{"compound": "Y2Ca3C10", "space_group": "Immm", "method": "r²SCAN", "unit-cell volume [Å³]": 444.3, "number of atoms in the cell": 30}
{"compound": "magnesium silver antimonide (MgAgSb)", "space_group": "F-43m", "method": "DFT-LDA", "unit-cell volume [Å³]": 262.3, "number of formula units Z": 4}
{"compound": "Cr2YSiP", "space_group": "I4mm", "method": "HSE", "remark": "not the ground state; doubtful", "unit-cell volume [Å³]": 168.3, "number of atoms in the cell": 10}
{"compound": "CmZn3As3", "space_group": "R-3", "method": "r²SCAN", "unit-cell volume (hexagonal axes) [Å³]": 912.2, "number of atoms in the cell": 42}
{"compound": "W2Mo", "space_group": "P-3m1", "method": "GGA-PBE", "unit-cell volume [Å³]": 48.02, "number of atoms in the cell": 3}
{"compound": "Sc4C2Ge", "space_group": "R3m", "method": "rev-vdW-DF2", "unit-cell volume (hexagonal axes) [Å³]": 392.3, "number of formula units Z": 3}
{"compound": "NbTa2C2Si", "space_group": "I4mm", "method": "MACE-MPA-0 (machine-learned potential)", "unit-cell volume (12 atoms) [Å³]": 167.8}
{"compound": "TiWO2(PO4)2", "space_group": "P21", "method": "r²SCANh", "unit-cell volume (56 atoms) [Å³]": 750.4}
{"compound": "CoNiCuSn", "space_group": "Pmmm", "method": "HSE", "unit-cell volume [Å³]": 51.29, "number of atoms in the cell": 4}
{"compound": "CuCdTi4", "space_group": "Cmmm", "method": "r²SCAN", "unit-cell volume (Z = 2) [Å³]": 200.7}
{"compound": "VP2O7", "space_group": "C2/c", "method": "r²SCAN+U", "unit-cell volume [Å³]": 484.0, "number of formula units Z": 4}
{"compound": "TlO4I", "space_group": "F-43m", "method": "SevenNet-l3i5 (machine-learned potential)", "unit-cell volume [Å³]": 586.2, "number of atoms in the cell": 24}
{"compound": "WYO4", "space_group": "Cmmm", "method": "GGA-PBEsol", "unit-cell volume [Å³]": 154.5, "number of formula units Z": 2}
{"compound": "BaNaP3O9", "space_group": "P2_12_12_1", "method": "GGA-PBEsol", "unit-cell volume (56 atoms) [Å³]": 791.3}
{"compound": "Zr4N3", "space_group": "Cmmm", "method": "r²SCAN+D3(BJ)", "unit-cell volume [Å³]": 191.5, "number of formula units Z": 2}
{"compound": "GaY2Sc3N6", "space_group": "P-6m2", "method": "GGA-PBEsol", "unit-cell volume (12 atoms) [Å³]": 169.9, "volume per atom [Å³]": 14.16}
{"compound": "Al4In4N2AsP5", "space_group": "Imm2", "method": "PET-MAD-S 1.6 (machine-learned potential)", "unit-cell volume [Å³]": 651.9, "number of atoms in the cell": 32, "volume per atom [Å³]": 20.37}
{"compound": "InMgLu", "space_group": "P-62m", "method": "r²SCAN", "unit-cell volume (Z = 3) [Å³]": 217.3, "volume per atom [Å³]": 24.14}
{"compound": "In5N3P2", "space_group": "R-3m", "method": "GGA-PBEsol", "unit-cell volume (hexagonal axes, Z = 3) [Å³]": 465.6, "volume per atom [Å³]": 15.52}
{"compound": "wurtzite ZnS", "space_group": "P63mc", "method": "vdW-DF-cx", "unit-cell volume [Å³]": 77.97, "number of formula units Z": 2}
{"compound": "SnGaKO4", "space_group": "P2_1/m", "method": "r²SCAN", "unit-cell volume (Z = 2) [Å³]": 206.9}
{"compound": "AlInPd2", "space_group": "P4/mmm", "method": "DFT-LDA", "unit-cell volume [Å³]": 60.77, "number of formula units Z": 1, "volume per atom [Å³]": 15.19}
{"compound": "GaInAs2", "space_group": "R-3m", "method": "DFT-LDA", "unit-cell volume (hexagonal axes) [Å³]": 242.3, "number of formula units Z": 3}
{"compound": "Ag2TiSb", "space_group": "P4/mmm", "method": "r²SCAN+SOC", "unit-cell volume (Z = 1) [Å³]": 74.33}
{"compound": "HgCdBeS3", "space_group": "P3m1", "method": "HSE", "unit-cell volume [Å³]": 130.5, "number of formula units Z": 1, "volume per atom [Å³]": 21.75}
{"compound": "In3AlN4", "space_group": "P3m1", "method": "PET-MAD-S 1.6 (machine-learned potential)", "unit-cell volume [Å³]": 113.8, "number of formula units Z": 1}
{"compound": "SnHfS2Se2", "space_group": "Imm2", "method": "PET-OMAD-S (machine-learned potential)", "unit-cell volume [Å³]": 579.7, "number of atoms in the cell": 24}
{"compound": "Cr2Sc2CSi2", "space_group": "C2/m", "method": "GGA-PBEsol", "unit-cell volume (Z = 2) [Å³]": 194.4}
{"compound": "red bronze Mo3KO9", "method": "optB88-vdW", "unit-cell volume (52 atoms) [Å³]": 709.3}
{"compound": "CaNiN", "space_group": "P42/mmc", "method": "r²SCAN", "unit-cell volume [Å³]": 87.48, "number of atoms in the cell": 6}
{"compound": "orthorhombic lanthanum yttrium oxide", "space_group": "Pnma", "method": "MACE-MPA-0 (machine-learned potential)", "unit-cell volume (20 atoms) [Å³]": 310.3}
{"compound": "PbSrH6", "space_group": "R-3", "method": "MS2", "unit-cell volume (hexagonal axes) [Å³]": 281.5, "number of formula units Z": 3, "volume per atom [Å³]": 11.73}